DFT results

At the GGA-PBEsol level, MgZrN2 (I41/amd) (-1% biaxial strain in the (001) plane) shows an energy relative to the unstrained structure of 3.292 meV atom⁻¹ and a ⟨σ∥⟩ (tension positive) of -4.698 GPa.